First-principles data

crystal & space group & method & shear modulus [GPa] & Young's modulus [GPa] & Poisson ratio & density [g/cm³] & hydrostatic bulk modulus [GPa] & universal anisotropy index \\
\hline
tetragonal trilithium niobate (Li3NbO4) & I4/mmm, #139 & r2SCAN & 103 & 239 & 0.16 & 4.14 & 99.5 & 1.0 \\
monoclinic intermetallic Hf2IrPd & C2/m, #12 & r2SCAN & 40.6 & 113 & 0.39 & 14.9 & 155 & 3.0 \\